Compound; Space group; Theory; Result
WMoSeS3; P3m1; r2SCAN+rVV10; "calculated slope of the minimum direct gap vs. ln(V/V_0) -1.98 eV; hydrostatic bulk modulus 40.6 GPa"
AlCs3O3; P21/c, No. 14; r2SCAN; "calculated slope of the minimum direct gap vs. ln(V/V_0) -5.75 eV; hydrostatic bulk modulus 22.8 GPa"
Au3Na2RbAs2; R-3m, No. 166; r2SCAN+rVV10; "calculated slope of the minimum direct gap vs. ln(V/V_0) 4.83 eV; hydrostatic bulk modulus 36.2 GPa"
CdAl4As4Se; R3m; r2SCAN; "calculated slope of the minimum direct gap vs. ln(V/V_0) -6.40 eV; hydrostatic bulk modulus 70.5 GPa"
Ga5CuTe8; C2, No. 5; r2SCAN+rVV10; "calculated slope of the minimum direct gap vs. ln(V/V_0) -0.69 eV; hydrostatic bulk modulus 37.9 GPa"
tetragonal perovskite bismuth cobaltite; -; r2SCAN+U; "calculated slope of the minimum direct gap vs. ln(V/V_0) 1.24 eV; slope of ln(magnetic moment) vs. ln(volume) 0.20; hydrostatic bulk modulus 82.6 GPa"
C13H14CdCl2N2; P2/c, No. 13; r2SCAN+rVV10; "calculated slope of the minimum direct gap vs. ln(V/V_0) 2.35 eV; hydrostatic bulk modulus 16.9 GPa"
phospham (PN2H); P2/c, No. 13; r2SCAN; "calculated slope of the minimum direct gap vs. ln(V/V_0) -0.44 eV; hydrostatic bulk modulus 59.5 GPa"
Sr2CuO2Br; R-3m; r2SCAN; "calculated slope of the minimum direct gap vs. ln(V/V_0) 0.11 eV; hydrostatic bulk modulus 53.2 GPa"